Computed values

compound, space group, functional, result
K₂LaNb₆Cl₁₈, "R3̄, No. 148", r2SCAN meta-GGA, magnetic polarization J 0.017 T
Na₃NpBr₆, "P2₁/c, No. 14", r²SCAN+U, magnetic polarization J 0.15 T
TiVS₄, "C2/m, No. 12", r²SCAN+rVV10, magnetic polarization J 0.11 T; P(E_F) 83 %
Ti₆Zn₅In, "Immm, No. 71", r2SCAN meta-GGA, magnetic polarization J 0.36 T; P(E_F) 9 %